First-principles data

## FrY$_3$F$_{10}$ (Fm$\bar{3}$m, No. 225)
r²SCAN results
shortest Y–F distance: 2.23 Å
shortest Fr–F distance: 2.89 Å

## LiBaPuO$_5$ (C2/c, No. 15)
r²SCAN results
shortest Pu–O distance: 1.92 Å
shortest Li–O distance: 2.00 Å
shortest Ba–O distance: 2.58 Å

## Y$_6$RuPd$_5$ (Cmmm, No. 65)
r²SCAN results
shortest Y–Ru distance: 2.96 Å
shortest Y–Pd distance: 2.99 Å

## NaAu$_4$Ga$_2$ (P2$_1$/c, No. 14)
r²SCAN results
shortest Au–Ga distance: 2.55 Å
shortest Na–Au distance: 3.01 Å

## CsBrF$_2$ (R$\bar{3}$m, No. 166)
r²SCAN results
shortest Br–F distance: 1.97 Å
shortest Cs–F distance: 3.02 Å

## ScMn$_5$Pt$_6$ (Cmmm, No. 65)
r²SCAN results
shortest Mn–Pt distance: 2.69 Å
shortest Sc–Pt distance: 2.74 Å

## ZrVO$_2$Cl$_2$ (Pmm2, No. 25)
r2SCAN+U+rVV10 results
shortest Zr–O distance: 2.08 Å
shortest V–O distance: 2.13 Å
shortest V–Cl distance: 2.40 Å
shortest Zr–Cl distance: 2.57 Å

## Ag$_3$BiCl$_7$ (Cm, No. 8)
r2SCAN+rVV10 results
shortest Ag–Cl distance: 2.48 Å
shortest Bi–Cl distance: 2.78 Å

## VFe$_4$Ni$_{15}$ (P4/mmm, No. 123)
r²SCAN results
shortest Fe–Ni distance: 2.47 Å
shortest Ni–Ni distance: 2.48 Å
shortest V–Ni distance: 2.48 Å

## WNi$_9$Si$_2$ (P4/mmm, No. 123)
r²SCAN results
shortest Ni–Si distance: 2.42 Å
shortest Ni–Ni distance: 2.46 Å
shortest W–Ni distance: 2.49 Å

## C$_7$H$_{14}$ClN$_{10}$O$_6$Sm (P$\bar{1}$, No. 2)
r2SCAN+rVV10 results
shortest O–H distance: 0.98 Å
shortest N–H distance: 1.02 Å
shortest C–H distance: 1.09 Å
shortest C–O distance: 1.25 Å
shortest N–N distance: 1.28 Å
shortest C–N distance: 1.33 Å

## Sr2MgAu3As4 (P-4m2)
r²SCAN results
shortest Au–As distance: 2.55 Å
shortest Mg–As distance: 2.72 Å
shortest Sr–Au distance: 3.39 Å

## V3FeIr6 (P21/m)
r²SCAN results
shortest Fe–Ir distance: 2.60 Å
shortest V–Ir distance: 2.62 Å
shortest Ir–Ir distance: 2.65 Å

## Rb$_2$CrF$_8$ (C2/m, No. 12)
r²SCAN results
shortest Cr–F distance: 1.73 Å
shortest F–F distance: 1.97 Å
shortest Rb–F distance: 2.74 Å

## Cs2RuBr2Cl4 (I4/mmm)
r2SCAN+rVV10 results
shortest Ru–Cl distance: 2.34 Å
shortest Ru–Br distance: 2.51 Å
shortest Cs–Cl distance: 3.63 Å

## K2EuWO4(PO4) (Ibca)
r²SCAN results
shortest P–O distance: 1.53 Å
shortest W–O distance: 1.77 Å
shortest Eu–O distance: 2.34 Å
shortest K–O distance: 2.68 Å

## CuScTe2 (C2/m)
r2SCAN+rVV10 results
shortest Cu–Te distance: 2.57 Å
shortest Sc–Te distance: 2.88 Å

## ZnF$_3$ (Pm$\bar{3}$m, No. 221)
r²SCAN results
shortest Zn–F distance: 1.90 Å

## Ta2VMo6 (C2/m)
r²SCAN results
shortest Mo–Mo distance: 2.70 Å
shortest V–Mo distance: 2.72 Å
shortest Ta–Mo distance: 2.74 Å

## La$_4$Co$_2$Ag (Cmcm, No. 63)
r²SCAN results
shortest La–Co distance: 2.42 Å
shortest La–Ag distance: 3.31 Å

## Ca$_3$Mg$_7$Cu$_2$ (R$\bar{3}$m, No. 166)
r²SCAN results
shortest Mg–Cu distance: 2.66 Å
shortest Mg–Mg distance: 3.05 Å
shortest Ca–Cu distance: 3.53 Å
shortest Ca–Mg distance: 3.59 Å

## Zr3PdO (Cmcm)
r²SCAN results
shortest Zr–O distance: 2.28 Å
shortest Zr–Pd distance: 2.76 Å

## Rb$_2$TlI$_3$ (C2/m, No. 12)
r2SCAN+rVV10 results
shortest Tl–I distance: 3.53 Å
shortest Rb–I distance: 3.59 Å

## Mn$_2$GaCr$_3$S$_8$ (R$\bar{3}$m, No. 166)
r²SCAN results
shortest Mn–S distance: 2.38 Å
shortest Cr–S distance: 2.42 Å
shortest Ga–S distance: 2.45 Å